{"formula": "Sc2Mg3Hf2", "sg": "Cmmm", "xc": "r2SCAN", "convex hull distance ΔE_hull [meV atom⁻¹]": 62, "cohesive energy Ec [eV atom⁻¹]": 3.67, "density of states at the Fermi energy [per eV per atom]": 0.84, "γ_band [mJ/(mol K²)]": 13.86, "mass per unit volume [g/cm³]": 5.27, "spin-orbit-corrected formation energy per atom [eV atom⁻¹]": 0.037}